Calculations on C15H12AuNO2 (space group P-1) with r²SCAN+rVV10 shifted to the HSE06 gap yield a static refractive index n(0) of 1.90, a high-frequency dielectric constant of 3.60, a n at 589 nm of 1.98, a long-wavelength birefringence of 0.502, a Δn at 589 nm of 0.586 and an Abbe's number of 13.